Ca₂YNbO₆ (calcium yttrium niobium oxide) (P2₁/c, #14) by r2SCAN => electric field gradient V_zz at Nb -2.64 ×10²¹ V/m², asymmetry parameter η of the Nb EFG tensor 0.90, absolute value of the nuclear quadrupole coupling constant of niobium 20.4 MHz, maximum niobium nuclear quadrupole resonance (NQR) frequency 3.17 MHz
Ti-Ta-Sn compound Ti₃TaSn₂ (Cmmm, #65) by r2SCAN => average Bader charge of Ti 0.96 e, average Bader charge of Ta -0.42 e, average Bader charge of Sn -1.22 e
MoₓW₁₋ₓSe₂ (x = 0.75)/MoTe₂ vdW heterojunction by r2SCAN+rVV10 with HSE06 band edges (remark: this method failed a lab check: barrier for holes) => valence band offset E_v(bottom layer) − E_v(top layer) 0.437 eV
C8H7BF4O2Si (P-1) by HSE06 => calculated lowest direct bandgap 4.58 eV, calculated SOC-corrected band gap 4.55 eV
Si2N2O (Cmc21), F on O's site next to a vacancy of O by HSE06 => binding energy of the complex for F_{O}⁺ + Vac_{O}²⁺ → (F_{O}–Vac_{O})³⁺ (positive if bound) -0.90 eV, binding energy of the complex for F_{O}⁺ + Vac_{O}⁰ → (F_{O}–Vac_{O})⁺ (positive if bound) 0.02 eV, binding energy of the complex for F_{O}⁻ + Vac_{O}⁰ → (F_{O}–Vac_{O})⁻ (positive if bound) 0.11 eV, binding energy of the complex for F_{O}⁻ + Vac_{O}⁻ → (F_{O}–Vac_{O})²⁻ (positive if bound) -0.15 eV
GaAgTeSe (I2₁2₁2₁, #24) by r2SCAN + SOC (remark: The undoped crystal's own electrons and holes change the coefficient by 10 μV/K or more up to 10¹⁸ per cm³ at 900 K, and the second set's often at heavier doping and lower temperature too. Those values hang on the gap, and on giving electrons and holes the same relaxation time. r2SCAN usually makes a gap too narrow. HSE06 gives these bands a gap of 1.18 eV) => S_undoped(600 K) -441 μV K⁻¹, S_undoped(900 K) -306 μV K⁻¹
Cd on In2AsP(001) by r2SCAN => specific interface energy γ_i 0.47 J/m2
FeCo7 (Fm-3m), +2% biaxial strain in the (001) plane, other dimensions held by PBEsol => strain energy 12.80 meV atom⁻¹, mean in-plane stress (negative in compression) 9.516 GPa
LuPt₂Si (lutetium platinum silicide) (Pnma, #62) by r2SCAN => reflectance at 450 nm 47 %, reflectance at 550 nm 48 %, reflectance at 633 nm 50 %, reflectance at 650 nm 49 %
YO₄N (Aem2, #39) by r2SCAN+rVV10 => effective hole mass for density of states calculations 5.0 m0, valence band effective density of states N_v at 300 K 2.8e+20 cm^-3, energy separation between the two highest valence bands 0.14 eV
Sc-Ru compound Sc₅Ru₃ (P4/mmm, #123) by r2SCAN => first-neighbor distance r(Sc–Ru) 2.69 angstrom
Ca₂GeO₄ (Pnma, #62), Cl_{O} center, crystallographic site 8d, x/a = 0.16, y/b = 0.54, z/c = 0.28 by r2SCAN with HSE06 band edges => zero-phonon line (ZPL) for hole capture at q = -1 3.75 eV, E_rel (h⁺ capture at q = -1) 1.37 eV, avg. phonon energy (h⁺ capture at q = -1) 55 meV, lower bound on the Huang–Rhys factor S for hole capture in charge state -1 25.1, classical barrier height E_b for nonradiative h⁺ capture at q = -1 1.04 eV, E_em (radiative h⁺ capture, initial charge -1) 2.39 eV